First-principles data

At the DFT (r2SCAN) level, V12NiPt3 in Pmmm shows a partial DOS of V 3d states at E_F per eV and V atom of 1.12, a partial DOS of Ni 3d states at E_F per eV and Ni atom of 0.94 and a partial DOS of Pt 5d states at E_F per eV and Pt atom of 0.37.